Computed values

r²SCAN+rVV10 with HSE06 band edges predicts that the Au(111)/WO₃(−101) interface has a φBn of 0.123 eV.

r²SCAN+rVV10 with HSE06 band edges predicts that the Au(111)/AlF₃(11−20) interface has a φBn of 2.16 eV.